ordered In0.2Ga0.2Al0.6P in Imm2, no. 44, -1% (001) biaxial strain | DFT-r2SCAN | longest distance from P to its first shell of neighbours 2.516 Å | strain normal to the (001) plane 0.973 %